## Ag2CdSiTe4 (I-4), temperature: 600, bands: hse06, carriers: electrons, doping: 19
strained cells' levels (r²SCAN, without spin-orbit coupling) results
electron deformation potential: 5.5 eV

## GaCuSeS (Cc), temperature: 600, bands: hse06, carriers: electrons, doping: 19
strained cells' levels (r²SCAN, without spin-orbit coupling) results
electron deformation potential: 6.9 eV

## Ga4GeSb2Te (I-42m)
strained cells' levels (r²SCAN, without spin-orbit coupling) results
electron deformation potential: 6.5 eV